Simulation summary

Q: What does DFT (r2SCAN) give for MgZnSn2As4 (magnesium zinc tin arsenide) (No. 82) (remark: without LO-TO splitting)?
A: The highest zone-center phonon is 305 cm⁻¹.

Q: What does DFT (r2SCAN) give for Au4In2BiSb (gold indium bismuth antimonide) (No. 139)?
A: The volume is 23.7 Å³ per atom.